Calculated properties

compound	space group	system	functional	remark	result
Ca1 Ge3	#139	-	r2SCAN meta-GGA	-	plasma frequency along the a axis 5.3 eV; c-axis plasma frequency 3.6 eV
In7GaP8	F-43m	-	r²SCAN+SOC	The undoped crystal's own electrons and holes change the coefficient by 10 μV/K or more up to 10¹⁸ per cm³ at 900 K, and the second set's often at heavier doping and lower temperature too. Those values hang on the gap, and on giving electrons and holes the same relaxation time. r2SCAN usually makes a gap too narrow. HSE06 gives these bands a gap of 1.42 eV	thermopower of the undoped material at 600 K assuming DOS-proportional scattering -832 uV/K; thermopower of the undoped material at 900 K assuming DOS-proportional scattering -542 uV/K
Ga1 Mn2 Zn6	#69	-	r2SCAN meta-GGA	-	smallest zinc–zinc separation d_min 2.63 Å; Mn–Ga nearest-neighbor distance 2.67 Å
Mg3 Pt1	#185	-	r2SCAN meta-GGA	-	average QTAIM atomic volume of Mg 7.2 Å³; average QTAIM atomic volume of Pt 53.5 Å³
B5 Lu3 O12	#53	O interstitial	r²SCAN with HSE06 band edges	-	(2+/1+) defect level above the top of the valence band 0.64 eV; (2+/1+) defect level below the bottom of the conduction band 6.53 eV; (1+/0) defect level above the top of the valence band 1.10 eV; (1+/0) defect level below the bottom of the conduction band 6.07 eV; (0/1−) defect level above the top of the valence band 3.46 eV; (0/1−) defect level below the bottom of the conduction band 3.71 eV
Bi1 In1 Se2	#160	-	r²SCAN+rVV10 and r²SCAN	-	Fröhlich coupling constant α for electrons 0.557; electron polaron binding energy Ep 10 meV; m*_pol (electron) 0.28 mₑ; hole Fröhlich coupling constant 0.578; binding energy E_pol of a hole polaron 10 meV; hole effective mass including the polaron correction 0.30 mₑ
Ga1 N4 P1 Zn2	#82	holes	r²SCAN+SOC	-	peak thermoelectric power factor per relaxation time at 300 K 18 ×10¹⁰ W/(m K² s); peak thermoelectric power factor per relaxation time at 600 K 54 ×10¹⁰ W/(m K² s); peak thermoelectric power factor per relaxation time at 900 K 76 ×10¹⁰ W/(m K² s)
Al14 Ca11 O32	#5	Ca on the Al site, multiplicity 4, Wyckoff letter c, fractional position 0.02, 0.13, 0.29	r²SCAN with HSE06 band edges	further charges may be stable	PL band width W(300 K) for electron capture by the 0 state 0.71 eV
hexagonal GST-225	#164	holes	r²SCAN+SOC	The undoped crystal's own electrons and holes change the coefficient by 10 μV/K or more up to 10¹⁸ per cm³ at 300 K, up to 10¹⁹ at 600 K and up to 10²⁰ at 900 K, and the second set's often at heavier doping and lower temperature too. Those values hang on the gap, and on giving electrons and holes the same relaxation time. r2SCAN usually makes a gap too narrow. HSE06 gives these bands a gap of 0.25 eV	Seebeck coefficient S at T = 300 K and doping concentration 1e+18 cm⁻³ 184 uV/K; Seebeck coefficient S at T = 300 K and doping concentration 1e+19 cm⁻³ 138 uV/K; Seebeck coefficient S at T = 300 K and doping concentration 1e+20 cm⁻³ 112 uV/K
C1 F1 Sr1	#12	-	r2SCAN meta-GGA	-	pressure derivative of the band gap -81.5 meV/GPa; calculated change in band gap per unit volumetric strain 4.60 eV; calculated direct band gap deformation potential ∂Eg,dir/∂ln V 3.55 eV; incompressibility K 56.4 GPa
Al2 Ba1 Se4	#66	electron carriers	r²SCAN+SOC	-	Seebeck coefficient S at T = 300 K and doping concentration 1e+18 cm⁻³ -420 uV/K; Seebeck coefficient S at T = 300 K and doping concentration 1e+19 cm⁻³ -229 uV/K; Seebeck coefficient S at T = 300 K and doping concentration 1e+20 cm⁻³ -87 uV/K
MgRuPtSn	Pmmm	-	r2SCAN meta-GGA	-	interband ε2 averaged over 800–2500 nm 24
Ba3Al3As5	R-3c	-	HSE06 hybrid DFT	-	calculated band gap 1.95 eV
GaH4Br	P1	-	r²SCAN+rVV10	-	splitting of the top two valence bands 1.27 eV
bismuth pyrotitanate (Bi₂Ti₂O₇)	#76	(112) surface plane	r2SCAN meta-GGA	-	E_surf 0.71 J m-2
C₁₃H₉CuN₃O₃S₂	#2	-	r²SCAN+rVV10	-	electron effective mass for density of states calculations 9.0 mₑ; effective density of states in the conduction band at 300 K 6.8e+20 cm⁻³; separation between the lowest conduction band and the next one of the same spin 0.06 eV; absolute energy difference between the majority- and minority-spin conduction band edges 0.45 eV; density of states effective mass of holes 12 mₑ; effective density of states for holes at T = 300 K 1.1e+21 cm⁻³
La1 P2 Rh1	#166	-	r2SCAN meta-GGA	-	R at λ = 450 nm 46 %; R at λ = 550 nm 47 %; R at λ = 633 nm 49 %; R at λ = 650 nm 50 %
Mg2 S2 Se1 Zn1	#36	Zn-site vacancy, optimal growth conditions for forming the defect	r²SCAN with HSE06 band edges	-	E_form (EF at midgap) 1.90 eV
Si0.3125Ge0.625Sn0.0625/Si0.3125Ge0.6875 on Ge(001)	-	-	HSE06+SOC	-	conduction band offset Ec(Si₀.₃₁₂₅Ge₀.₆₈₇₅) − Ec(Si₀.₃₁₂₅Ge₀.₆₂₅Sn₀.₀₆₂₅) -0.120 eV; valence band offset Ev(Si₀.₃₁₂₅Ge₀.₆₂₅Sn₀.₀₆₂₅) − Ev(Si₀.₃₁₂₅Ge₀.₆₈₇₅) 0.0602 eV; calculated bandgap of Si₀.₃₁₂₅Ge₀.₆₂₅Sn₀.₀₆₂₅ 0.813 eV; calculated bandgap of Si₀.₃₁₂₅Ge₀.₆₈₇₅ 0.753 eV
Ga2 Ru1	#70	external pressure of 3 GPa	revPBE0	-	calculated Eg (direct) 2.168 eV
Fe1 Ge1 O6 Sb1	#163	-	r²SCAN+U	-	occupation n_5s per Sb atom 0.7; occupied Sb 5s band centre relative to the VBM -8.06 eV; occupation n_5p per Sb atom 1.0; occupied Sb 5p band centre relative to the VBM -4.59 eV; occupation n_2p per O atom 5.1; occupied O 2p band centre relative to the VBM -2.65 eV
Cd1 F8 Rb6	#225	-	r²SCAN+SOC	-	valence-band spin splitting Δv 0.00 meV; VB spin-splitting coefficient α 0.00 eV Å; spin-orbit-induced spin splitting in the conduction band 0.00 meV; conduction band spin splitting parameter αc 0.00 eV Å
ScInO3	R3c	(01-12) surface	r2SCAN meta-GGA	-	E_surf 1.34 J m-2
Bi2 Ge1 N1	#194	-	r2SCAN meta-GGA	-	calculated band gap 0.00 eV